r2SCAN with HSE06 band edges gives Bi3Co on amorphous Al2O3 (remark: a learned potential made the glass; doubtful) a Schottky barrier to the valence band of 4.059 eV.
r2SCAN with HSE06 band edges gives a PtTa gate on a-ZrO2 (remark: a learned potential made the glass; doubtful) a Schottky barrier to the valence band of 3.743 eV.
r2SCAN with hybrid band edges gives amorphous Sc0.6La0.4O1.5 on 4H-SiC (remark: a learned potential made the glass) a ΔE_v (semiconductor relative to the insulator) of 1.817 eV.
r2SCAN with HSE06 band edges gives a largely disordered BePt gate on a-ZrO2, interfacial oxygen 2 nm⁻² (remark: a learned potential made the glass; doubtful) a Schottky barrier to the valence band of 3.346 eV.
r2SCAN with HSE06 band edges gives NbNi on amorphous SiO2 (remark: a learned potential made the glass; doubtful) a Schottky barrier to the valence band of 5.13 eV.
r2SCAN with HSE06 band edges gives a Tl3Ti gate on a-HfSiO4 (remark: a learned potential made the glass; doubtful) a Schottky barrier to the valence band of 4.805 eV.
r2SCAN with hybrid band edges gives a-Al2Sr2O5 deposited on 4H-SiC (remark: a learned potential made the glass) a ΔE_v (semiconductor relative to the insulator) of 2.268 eV.
r2SCAN with HSE06 band edges gives a crystalline HfTaN2 gate on a-HfSiO4, interfacial oxygen 2 nm⁻² (remark: a learned potential made the glass; doubtful) a Schottky barrier to the valence band of 3.387 eV.